First-principles data

r²SCAN+U gives Ca3Fe5Sn3O16 in Pm an energy above hull of 65 meV/atom, a states at Fermi level of 0.06 per eV per atom, an unenhanced Sommerfeld coefficient of 3.5 mJ/(mol K²), a density of 5.36 g/cm³ and a formation energy with spin-orbit coupling of -2.113 eV/atom.